## Mg$_{3}$TeSe$_{2}$ (Cc)
r2SCAN+rVV10 results
phonon entropy at 50 K: 29.4 J/(mol K)
phonon entropy at 100 K: 75.0 J/(mol K)
phonon entropy at 200 K: 151.2 J/(mol K)
phonon entropy at 298 K: 204.0 J/(mol K)
phonon entropy at 600 K: 304.2 J/(mol K)
phonon entropy at 1000 K: 379.8 J/(mol K)

## zirconium palladium silicide (Zr$_{2}$PdSi$_{2}$) (Immm), uniaxial [010] strain of +1%
PBEsol+DMFT results
Sommerfeld coefficient γ: 7.215 mJ/(mol K²)